Simulation summary

defect chalcopyrite ZnGa2Se4 [I-4], Se vacancy, in the growth that favours it most / r2SCAN with HSE06 band edges / formation energy with Fermi level in mid gap 1.81 eV
Y4ScAlN6 [C2/m] / DFT (PBEsol) / formation energy -1.63 eV/atom
tetragonal Cr5B3 [I4/mcm] / DFT (r2SCAN) / interband ε2 (0.5 eV) 120 / interband ε2 (0.75 eV) 67 / interband ε2 (1 eV) 37 / interband ε2 (1.25 eV) 23 / interband ε2 (1.5 eV) 20 / interband ε2 (2 eV) 19
triclinic CaGe2O5, Ca-site La (LaCa), in the growth environment that most promotes this defect / r2SCAN with HSE06 band edges (remark: further charges may be stable) / formation energy with Fermi level at valence band top (charge +1) -2.76 eV / formation energy with Fermi level at valence band top (charge 0) 1.82 eV
cubic HfPdAgIn [F-43m] / hybrid DFT (HSE06) / computed band gap 0.00 eV
rhombohedral Sc2VRe3 [R-3m] / DFT (r2SCAN) / bulk modulus 209 GPa
P-1 Ca2V2O7(001) on I-42d CuInSe2(110) / r2SCAN+rVV10 / work of separation 0.420 J/m² / shortest distance across 2.06 Å / interface dipole -1.10 eV
Y5RhAu4 [P4/mmm] / DFT (r2SCAN) / nearest neighbours (Y–Rh) 3.00 Å / nearest neighbours (Y–Au) 3.09 Å